Computed values

| formula | space group | theory | result |
|---|---|---|---|
| Zr5NiBi3 | P63/mcm | a learned potential, quasi-harmonic to first order, on a structure that the potential relaxed and DFT didn't | MLIP-predicted CLTE at T = 300 K, averaged over the three axes 10.6 ppm/°C; average coefficient of linear thermal expansion between 300 and 1000 K from a machine-learned interatomic potential 10.9 ppm/°C; Grüneisen γ (300 K, ML potential) 1.95; (∂P/∂T)_V at 300 K from a machine-learned interatomic potential 3.64 MPa/K; α$_{a}$(300 K) from a machine-learned interatomic potential 8.6 ppm/°C; α$_{b}$ (300 K, MLIP) 8.6 ppm/°C |
| Cu4PS | P4/mmm | a learned potential, quasi-harmonic to first order, on a structure that the potential relaxed and DFT didn't | MLIP-predicted CLTE at T = 300 K, averaged over the three axes 17.9 ppm/°C; Grüneisen γ (300 K, ML potential) 2.06; (∂P/∂T)_V at 300 K from a machine-learned interatomic potential 5.70 MPa/K; α$_{a}$(300 K) from a machine-learned interatomic potential 21.8 ppm/°C; α$_{b}$ (300 K, MLIP) 21.8 ppm/°C; axial thermal expansivity (1/c)(dc/dT) at 300 K from an ML potential 10.0 ppm/°C |
| CeCo₂B₆ | Immm | a learned potential, quasi-harmonic to first order, on a structure that the potential relaxed and DFT didn't | MLIP-predicted CLTE at T = 300 K, averaged over the three axes 6.7 ppm/°C; average coefficient of linear thermal expansion between 300 and 1000 K from a machine-learned interatomic potential 8.6 ppm/°C; Grüneisen γ (300 K, ML potential) 1.44; (∂P/∂T)_V at 300 K from a machine-learned interatomic potential 4.41 MPa/K; α$_{a}$(300 K) from a machine-learned interatomic potential 7.2 ppm/°C; α$_{b}$ (300 K, MLIP) 8.7 ppm/°C |
| tetragonal Pd$_{2}$Cu$_{3}$Hg$_{4}$In | P4/mmm, #123 | a learned potential, quasi-harmonic to first order, on a structure that the potential relaxed and DFT didn't | MLIP-predicted CLTE at T = 300 K, averaged over the three axes 21.1 ppm/°C; Grüneisen γ (300 K, ML potential) 3.01; (∂P/∂T)_V at 300 K from a machine-learned interatomic potential 7.50 MPa/K; α$_{a}$(300 K) from a machine-learned interatomic potential 21.6 ppm/°C; α$_{b}$ (300 K, MLIP) 21.6 ppm/°C; axial thermal expansivity (1/c)(dc/dT) at 300 K from an ML potential 20.1 ppm/°C |
| tetragonal PrNi$_{2}$As$_{2}$ | P4/nmm, #129 | a learned potential, quasi-harmonic to first order, on a structure that the potential relaxed and DFT didn't | MLIP-predicted CLTE at T = 300 K, averaged over the three axes 12.4 ppm/°C; average coefficient of linear thermal expansion between 300 and 1000 K from a machine-learned interatomic potential 12.9 ppm/°C; Grüneisen γ (300 K, ML potential) 1.99; (∂P/∂T)_V at 300 K from a machine-learned interatomic potential 4.74 MPa/K; α$_{a}$(300 K) from a machine-learned interatomic potential 16.2 ppm/°C; α$_{b}$ (300 K, MLIP) 16.2 ppm/°C |
| rhombohedral Rh$_{2}$Te$_{3}$ | R$\bar{3}$, #148 | PET-OMAD, quasi-harmonic to first order (on a structure that the potential relaxed and DFT didn't) | MLIP-predicted CLTE at T = 300 K, averaged over the three axes 10.4 ppm/°C; α$_{a}$(300 K) from a machine-learned interatomic potential -4.1 ppm/°C; α$_{b}$ (300 K, MLIP) -4.1 ppm/°C; axial thermal expansivity (1/c)(dc/dT) at 300 K from an ML potential 39.3 ppm/°C |
| rhombohedral Cs$_{4}$MnZr$_{2}$Cl$_{12}$ | R$\bar{3}$m, #166 | a learned potential, quasi-harmonic to first order, on a structure that the potential relaxed and DFT didn't | MLIP-predicted CLTE at T = 300 K, averaged over the three axes 44.7 ppm/°C; Grüneisen γ (300 K, ML potential) 1.55; (∂P/∂T)_V at 300 K from a machine-learned interatomic potential 2.10 MPa/K; α$_{a}$(300 K) from a machine-learned interatomic potential 49.3 ppm/°C; α$_{b}$ (300 K, MLIP) 49.3 ppm/°C; axial thermal expansivity (1/c)(dc/dT) at 300 K from an ML potential 35.5 ppm/°C |
| rhombohedral HfTiC$_{2}$ | R$\bar{3}$m, #166 | PET-OMAD, quasi-harmonic to first order (on a structure that the potential relaxed and DFT didn't) | MLIP-predicted CLTE at T = 300 K, averaged over the three axes 6.6 ppm/°C; average coefficient of linear thermal expansion between 300 and 1000 K from a machine-learned interatomic potential 8.0 ppm/°C; Grüneisen γ (300 K, ML potential) 1.68; α$_{a}$(300 K) from a machine-learned interatomic potential 5.3 ppm/°C; α$_{b}$ (300 K, MLIP) 5.3 ppm/°C; axial thermal expansivity (1/c)(dc/dT) at 300 K from an ML potential 9.0 ppm/°C |
| cubic Li$_{4}$Y$_{3}$Pd$_{4}$Sb$_{4}$ | P$\bar{4}$3m, #215 | a learned potential, quasi-harmonic to first order, on a structure that the potential relaxed and DFT didn't | MLIP-predicted CLTE at T = 300 K, averaged over the three axes 13.2 ppm/°C; average coefficient of linear thermal expansion between 300 and 1000 K from a machine-learned interatomic potential 13.9 ppm/°C; Grüneisen γ (300 K, ML potential) 1.69; (∂P/∂T)_V at 300 K from a machine-learned interatomic potential 3.37 MPa/K; α$_{a}$(300 K) from a machine-learned interatomic potential 13.2 ppm/°C; α$_{b}$ (300 K, MLIP) 13.2 ppm/°C |
| monoclinic Tm$_{2}$Hg$_{4}$Zn$_{3}$ | C2/m, #12 | a learned potential, quasi-harmonic to first order, on a structure that the potential relaxed and DFT didn't | MLIP-predicted CLTE at T = 300 K, averaged over the three axes 18.8 ppm/°C; Grüneisen γ (300 K, ML potential) 2.08; (∂P/∂T)_V at 300 K from a machine-learned interatomic potential 4.28 MPa/K |
| rhombohedral Li$_{3}$BiTe$_{3}$ | R$\bar{3}$, #148 | a learned potential, quasi-harmonic to first order, on a structure that the potential relaxed and DFT didn't | MLIP-predicted CLTE at T = 300 K, averaged over the three axes 19.9 ppm/°C; Grüneisen γ (300 K, ML potential) 1.18; (∂P/∂T)_V at 300 K from a machine-learned interatomic potential 1.60 MPa/K; α$_{a}$(300 K) from a machine-learned interatomic potential 27.6 ppm/°C; α$_{b}$ (300 K, MLIP) 27.6 ppm/°C; axial thermal expansivity (1/c)(dc/dT) at 300 K from an ML potential 4.5 ppm/°C |
| tetragonal MgTi$_{3}$ON$_{3}$ | P4/mmm, #123 | PET-OMAD, quasi-harmonic to first order (on a structure that the potential relaxed and DFT didn't) | MLIP-predicted CLTE at T = 300 K, averaged over the three axes 8.5 ppm/°C; average coefficient of linear thermal expansion between 300 and 1000 K from a machine-learned interatomic potential 10.3 ppm/°C; α$_{a}$(300 K) from a machine-learned interatomic potential 7.4 ppm/°C; α$_{b}$ (300 K, MLIP) 7.4 ppm/°C; axial thermal expansivity (1/c)(dc/dT) at 300 K from an ML potential 10.8 ppm/°C |